Computed values

AM05 predicts that Al1 Ga1 In2 P3 Sb1 (No. 8) (remark: doubtful: it includes the strain energy of another functional's geometry) has a mixing energy relative to In3AlP3Sb and Ga3AlP3Sb in the R3m structure of 11.05 meV/atom.